Calculated properties

tetragonal GaVZr in #129; PET-OMAD-S (machine-learned potential); heat of formation -0.41 eV/atom
hexagonal indium orthophosphate in #180; HSE06 hybrid DFT; calculated E$_g$ 5.04 eV; vs observed: InPO4 (orthorhombic, Cmcm): band gap 4.5 eV
tetragonal Ag$_2$MgSbSe$_4$ in #82; HSE06 hybrid DFT; max abs(m) in Se atomic spheres 0.14 Bohr magnetons
orthorhombic IrRuSe$_6$Ta in #31; r2SCAN+rVV10; magnetic moment 0.00 Bohr magnetons per atom